DFT results

Formula & Space group & Theory & Result \\
\hline
Hf$_3$Zr$_3$S$_2$Se$_{10}$ & Cm & HSE06+D3 & unit cell volume (Z = 2) 912.4 Å³; volume per atom 25.34 Å³ \\
In$_3$GaS$_4$ & Cm & MACE-MPA-0+D3(BJ) (machine-learned potential) & unit cell volume 414.6 Å³; number of formula units Z 2; volume per atom 25.91 Å³ \\
PdIn$_3$Zn$_4$ & P4/mmm & r²SCAN & unit cell volume (Z = 1) 148.3 Å³ \\
Sc$_6$AlGaO & I$\bar{4}$m2 & r²SCAN & unit cell volume 339.1 Å³; number of atoms in the cell 18; volume per atom 18.84 Å³ \\
Nb5VSn2 & P-4m2 & r²SCAN & unit cell volume 146.1 Å³; number of atoms in the cell 8; volume per atom 18.26 Å³ \\
VRuSi & P6$_3$/mmc & HSE06 & unit cell volume 76.62 Å³; number of formula units Z 2; volume per atom 12.77 Å³ \\
RuCuAl$_2$ & Cmme & MACE-MPA-0 (machine-learned potential) & unit cell volume (Z = 4) 216.5 Å³ \\
Cu$_2$Au$_6$Ga & P4$_2$/mnm & r²SCAN & unit cell volume 286.9 Å³; number of atoms in the cell 18; volume per atom 15.94 Å³ \\
Rb$_{16}$PbTi$_{15}$O$_{40}$ & Cm & r2SCAN+U & unit cell volume 2435 Å³; number of formula units Z 2 \\
SnGe$_2$C & P3m1 & rev-vdW-DF2 & unit cell volume (Z = 2) 171.6 Å³ \\
AlNbO4 & Pnc2 & HSE06 & unit cell volume (Z = 2) 120.3 Å³ \\
CaPtAl & P4/nmm & r²SCAN & unit cell volume (Z = 2) 125.9 Å³ \\
CuPt-ordered InGaAs$_2$ & - & HSE06 & unit cell volume (hexagonal axes) 307.7 Å³; number of formula units Z 3 \\
Sn2SiGeO8 & I-4m2 & HSE06 & unit cell volume 262.8 Å³; number of formula units Z 2; volume per atom 10.95 Å³ \\
SrGe$_2$VO$_6$ & C2 & r2SCAN+U & unit cell volume (Z = 2) 265.6 Å³ \\
GaP & P6$_3$/mmc & PET-MAD-S 1.6 (machine-learned potential) & unit cell volume (4 atoms) 68.00 Å³ \\